First-principles data

Within SevenNet-l3i5 (machine-learned potential), barium gold germanide (BaAuGe3) in #107 is found to have a formation energy per atom of -0.4 eV atom⁻¹.